First-principles data

[GGA-PBEsol] NaIn2Br3 in Immm: unit cell volume = 379.3 Å³, number of atoms in the cell = 12
[r²SCAN+U] CaYTi₂O₆ in Pc, No. 7: cell volume V = 228.2 Å³, number of formula units Z = 2
[r²SCAN] Na₂SnGeO₄ in Pmn2₁, No. 31: unit-cell volume (16 atoms) = 233.4 Å³, volume per atom = 14.59 Å³
[r²SCAN] GeSnO₂ in P4mm, No. 99: volume of the unit cell (4 atoms) = 63.73 Å³, volume per atom = 15.93 Å³
[GGA-PBE] Ta₂Cr₃Al₁₅ in Fmmm, No. 69: volume of the conventional unit cell (80 atoms) = 1212 Å³
[r²SCAN] W3Mn3Be2B in P-62m: cell volume (Z = 1) = 97.20 Å³
[r²SCAN] Ta2W3Ni in R-3m: unit cell volume (hexagonal axes) = 289.5 Å³, number of atoms in the cell = 18
[DFT-LDA] rock-salt niobium monocarbide: cell volume V (Z = 4) = 86.91 Å³, volume per atom = 10.86 Å³
[PET-OMat-S (machine-learned potential)] ScGa2Al2N5 in R3m: unit cell volume (hexagonal axes) = 356.4 Å³, number of atoms in the cell = 30, volume per atom = 11.88 Å³
[r²SCAN+rVV10] BiTi₂O₆ in P1̄, No. 2: unit cell volume (18 atoms) = 220.9 Å³, volume per atom = 12.27 Å³
[r²SCAN] SrNiH₃ in Pm3̄m, No. 221: unit-cell volume = 48.80 Å³, number of formula units Z = 1, volume per atom = 9.760 Å³
[r²SCAN] SrPd₄O₈ in R3̄m, No. 166: cell volume V (hexagonal axes, 39 atoms) = 588.2 Å³
[vdW-DF3-opt1] Y₂ScInN₄ in P4/mmm, No. 123: unit-cell volume = 106.4 Å³, number of atoms in the cell = 8
[vdW-DF2] LaYCd6 in P4/mmm: unit-cell volume = 211.7 Å³, number of formula units Z = 1
[HSE] TaPt₂ in Cmcm, No. 63: unit-cell volume (12 atoms) = 192.2 Å³
[GGA-PBE] Ge₂Sn in P3̄m1, No. 164: unit cell volume (Z = 2) = 168.3 Å³
[PET-OMat-S (machine-learned potential)] Mn₃Co₂Te₆ in R3̄, No. 148: unit-cell volume (hexagonal axes, 33 atoms) = 715.3 Å³, volume per atom = 21.68 Å³
[GGA-PBEsol] CoNi₃Te₈ in R3̄, No. 148: volume of the unit cell (hexagonal axes) = 743.6 Å³, number of atoms in the cell = 36
[HSE06+D3(BJ)] In₃GaTe₄I₄ in P1, No. 1: unit cell volume (12 atoms) = 428.9 Å³
[GGA-PBEsol] NiCuGa in P3m1, No. 156: conventional cell volume (Z = 1) = 36.41 Å³, volume per atom = 12.14 Å³
[PET-OMat-S (machine-learned potential)] IrNiCu2 in C2/m: unit-cell volume (Z = 2) = 98.70 Å³
[r²SCAN] LiAlH4 in P3121: unit-cell volume = 234.4 Å³, number of atoms in the cell = 18, volume per atom = 13.02 Å³
[r²SCAN] ZrNi6Al in P4/mmm: volume of the unit cell = 94.96 Å³, number of atoms in the cell = 8
[TM] HfZr₂Co₃Zn₃In₃ in Imm2, No. 44 (remark: doubtful: the cell isn't fully relaxed): unit-cell volume (24 atoms) = 379.6 Å³